Simulation summary

Within MS-PBEl, Ti2AgCu (No. 99) is found to have a conventional cell volume (4 atoms) of 62.16 Å³. ThSe (Fm-3m) was studied in PBEsol, where its conventional cell volume (Z = 4) equals 202.5 Å³. Hf3Co2Cu (No. 123) was studied in optB86b-vdW, where its conventional cell volume (6 atoms) equals 93.98 Å³. Y2ScGaN4 (No. 166) was studied in LDA, where its conventional cell volume (hexagonal axes) equals 286.9 Å³ and its number of atoms in the cell equals 24.